Calculated properties

Task: estimate the r2SCAN result for AgAlGe<sub>2</sub>O<sub>6</sub> in C2/c, No. 15.
Answer: C<sub>11</sub> 65.3 GPa, C<sub>12</sub> 29.2 GPa, C<sub>13</sub> 38.8 GPa, C<sub>22</sub> 81.9 GPa, C<sub>23</sub> 80.0 GPa and C<sub>33</sub> 155 GPa

Task: estimate the r2SCAN result for KEu(CO<sub>3</sub>)<sub>2</sub> in C2/c, No. 15.
Answer: valence band effective density of states N<sub>v</sub> at 300 K 8e+19 cm⁻³, E(VB) − E(VB−1) in the spin channel of the valence-band maximum 0.05 eV and ΔE to VB top of opposite spin 0.30 eV

Task: estimate the LDA result for SnCd<sub>4</sub>Se<sub>5</sub> in I-4, No. 82 (remark: doubtful: it includes the strain energy of another functional's geometry).
Answer: formation energy from the elements -0.41 eV per atom

Task: estimate the r2SCAN result for CuVF<sub>6</sub> in P-1, No. 2.
Answer: nearest-neighbour bond length d(V–F) 1.78 Å and nearest-neighbour bond length d(Cu–F) 1.91 Å

Q: What does r2SCAN give for La<sub>8</sub>FePd<sub>2</sub> in C2/m, No. 12?
A: The Pd 4d PDOS per atom integrated over occupied states is 9.2 and the normalized first moment of the occupied Pd 4d projected density of states about E<sub>F</sub> is -3.52 eV.

Task: estimate the PBEsol+DMFT result for Co<sub>3</sub>NiSi<sub>8</sub> in Pm-3m, No. 221 (+1.5% biaxial strain in the (110) plane).
Answer: highest long-lived on-site d-electron moment in the paramagnetic (PM) phase 0.062 μB, maximum short-time (τ = 0) d-shell moment 1.282 μB and m*/m<sub>band</sub> 1.089

Task: estimate the r2SCAN result for Al<sub>2</sub>InP<sub>3</sub> in P6<sub>3</sub>22, No. 182 (-2.4% biaxial strain in the (10-10) plane) (remark: without LO-TO splitting).
Answer: highest phonon wavenumber at q = 0 (without LO–TO splitting) 383 cm^-1

Q: What does HSE06 give for RbScS2 in P63/mmc?
A: The lowest Γ-point phonon frequency excluding acoustic modes (imaginary reported as negative) is 56.77 cm^-1.

Task: estimate the PBEsol result for Ag<sub>2</sub>SiS<sub>3</sub> in C2/c, No. 15.
Answer: formation energy from the elements -0.31 eV per atom

Q: What does r2SCAN give for Au6AlGe in I4/mmm?
A: The unscreened Drude plasma frequency ħω_p is 6.45 eV, the smallest eigenvalue of the unscreened plasma frequency tensor is 5.89 eV, the quasi-static Q<sub>LSPR</sub> (−ε<sub>1</sub>/ε<sub>2</sub>) at 633 nm is 0.59, the total solar absorptance of an opaque surface is 30 %, the visible light transmittance of a 10 nm film is 22 % and the bandwidth of hyperbolic dispersion is 0.00 eV.

Q: What does PET-OMAD-S (machine-learned potential) give for SrMg<sub>2</sub>Sn<sub>2</sub> in I4/mmm, No. 139?
A: The lowest Γ-point phonon frequency excluding acoustic modes (imaginary reported as negative) is 51.06 cm^-1.

Task: estimate the r²SCAN with HSE06 band edges result for largely disordered Zn3Ca on amorphous Al2O3 with 7 O/nm² between them (remark: a learned potential made the glass; doubtful).
Answer: E<sub>F</sub> − E<sub>v</sub> at the interface 4.441 eV

Task: estimate the r²SCAN with HSE06 band edges result for Al at the Zn position (Al<sub>Zn</sub>) in ZnWO<sub>4</sub> in P2/c, No. 13 (in the growth that favours it most) (remark: further charges may be stable).
Answer: formation energy E<sub>f</sub> of the defect with charge +1 for a Fermi level at the top of the valence band -2.94 eV and formation energy E<sub>f</sub> of the defect with charge 0 for a Fermi level at the top of the valence band 0.97 eV

Q: What does r²SCAN+rVV10 shifted to the HSE06 gap give for AlSe in P63/mmc?
A: The calculated onset energy in excess of the band gap E<sub>g</sub> is 1.18 eV, the energy at which direct absorption first reaches 10 per micrometre is 3.35 eV, the α at 589 nm (direct transitions only) is 0.00 per μm and the maximum theoretical PV efficiency for a 0.5-micrometer-thick absorber (direct absorption only) is 2.6 %.

Task: estimate the DD-RSH-CAM result for Er at the Ta position (Er<sub>Ta</sub>) in B-Ta<sub>2</sub>O<sub>5</sub> (remark: further charges may be stable; 4f levels left out).
Answer: (−/0) CTL above the VBM 1.55 eV, (−/0) CTL below the CBM 4.15 eV, (2−/−) CTL above the VBM 2.10 eV and (2−/−) CTL below the CBM 3.61 eV

Task: estimate the r²SCAN+rVV10 with HSE06 band edges result for the Sn vacancy (V<sub>Sn</sub>) in MgBeSn<sub>2</sub>As<sub>4</sub> in I-4, No. 82 (site 2d at 0 0.5 0.75, in the growth that favours it most) (remark: further charges may be stable).
Answer: formation energy E<sub>f</sub> of the defect with charge -4 for a Fermi level at the top of the valence band 7.42 eV